AlHf<sub>2</sub> (P6<sub>3</sub>/mmc) by HSE06 -> unit cell volume 119.7 Å³, number of atoms in the cell 6
β-zirconium nitride iodide by rev-vdW-DF2 -> unit cell volume (hexagonal axes) 383.7 Å³, number of atoms in the cell 18
ordered Ba0.5Ca0.5TiO3 (I-42m) by rigid-ion Morse (force field) (remark: doubtful) -> unit cell volume (20 atoms) 243.1 Å³
In<sub>2</sub>PdY<sub>6</sub> (P-62m) by MACE-MPA-0 (machine-learned potential) -> unit cell volume (9 atoms) 255.9 Å³
SrTe (P63/mmc) by PBEsol+D3(BJ) -> unit cell volume 140.9 Å³, number of atoms in the cell 4
AgLaAs (P6<sub>3</sub>/mmc) by LDA -> unit cell volume (6 atoms) 134.4 Å³
PtSnS<sub>4</sub> (P-3m1) by PET-OMAD-S+D3(BJ) (machine-learned potential) (remark: doubtful: it relaxed to a cell whose proportions differ from the given one's by over 8%) -> unit cell volume 109.8 Å³, number of atoms in the cell 6
W3MoTe8 (Pm) by PBE+D3(BJ) -> unit cell volume (12 atoms) 295.2 Å³, volume per atom 24.60 Å³
BiTaO4 (Pmn21) by SevenNet-l3i5 (machine-learned potential) -> unit cell volume 174.7 Å³, number of formula units Z 2
Rb2PbPuTe4 (P2/m) by r2SCAN+rVV10 -> unit cell volume 310.1 Å³, number of atoms in the cell 8
Mo<sub>2</sub>Al<sub>2</sub>BiLaO<sub>12</sub> (Pc) by r2SCAN+U -> unit cell volume (36 atoms) 424.4 Å³
AlLiGeO<sub>4</sub> (Imma) by r2SCAN -> unit cell volume 260.7 Å³, number of formula units Z 4
RbUF6 (R-3) by PBEsol -> unit cell volume (hexagonal axes, Z = 3) 421.0 Å³
Bi<sub>2</sub>Hg (Fmmm) by PBEsol -> unit cell volume 706.2 Å³, number of atoms in the cell 24
HfSiC<sub>2</sub> (R3m) by PBE -> unit cell volume (hexagonal axes, Z = 3) 159.3 Å³, volume per atom 13.28 Å³
V<sub>7</sub>NiBa<sub>24</sub>O<sub>40</sub> (I-4m2) by r2SCAN+U -> unit cell volume 2510 Å³, number of formula units Z 2, volume per atom 17.43 Å³